CaC2 in I4/mmm by HSE06 hybrid DFT => calculated least direct gap 3.76 eV
SrCaTi2O6 in Pmc2_1, no. 26 by r2SCAN meta-GGA => calculated least direct gap 2.79 eV
rhombohedral chromium(III) sulfide in R-3, no. 148 by r2SCAN meta-GGA => rms displacement along one axis at 298 K (Cr) 0.073 Å, rms displacement along one axis at 298 K (S) 0.076 Å
Ni4Cu2Zn in C2/m, no. 12 by r2SCAN meta-GGA => field gradient Vzz (Cu) 0.85 ×10²¹ V/m², field gradient's asymmetry (Cu) 0.90, quadrupole coupling size (Cu) 4.53 MHz, highest NQR line (Cu) 2.55 MHz, field gradient Vzz (Zn) 1.21 ×10²¹ V/m², field gradient's asymmetry (Zn) 0.12
Ru2TiGe in P4/mmm, no. 123 by r2SCAN meta-GGA => elastic constant (C11) 382 GPa, elastic constant (C12) 190 GPa, elastic constant (C13) 162 GPa, elastic constant (C33) 404 GPa, elastic constant (C44) 120 GPa, elastic constant (C66) 155 GPa
Si13C in Imm2, no. 44 by r2SCAN meta-GGA => energy of formation 0.09 eV per atom
Th5Pb3Ge in P6_3/mcm, no. 193 by r2SCAN meta-GGA => volume 29.9 Å³ per atom
magnesium sulfide in P6_3/mmc, no. 194, at the lattice parameters of MgSe by WC => calculated smallest direct gap 2.413 eV
Gd3Ag3Ge2Si in P-62m, no. 189 by r2SCAN meta-GGA => states at the Fermi level per eV per atom of its element (Gd 5d) 0.13, states at the Fermi level per eV per atom of its element (Gd 4f) 0.007, states at the Fermi level per eV per atom of its element (Ag 4d) 0.015, states at the Fermi level per eV per atom of its element (Ge 4s) 0.001, states at the Fermi level per eV per atom of its element (Ge 4p) 0.039, states at the Fermi level per eV per atom of its element (Si 3p) 0.16
MnCrSbF6 in C2/c, no. 15 by r2SCAN+U => mean Bader basin volume (Mn) 10.3 Å³, mean Bader basin volume (Cr) 11.3 Å³, mean Bader basin volume (Sb) 26.9 Å³, mean Bader basin volume (F) 16.2 Å³
MgPdCu in P4mm, no. 99 by r2SCAN meta-GGA => energy of formation -0.39 eV per atom
ScTa2Ir9 in P4/mmm, no. 123 by r2SCAN meta-GGA => states at Fermi level with spin-orbit coupling 0.54 per eV per atom, cohesive energy with spin-orbit coupling 7.11 eV/atom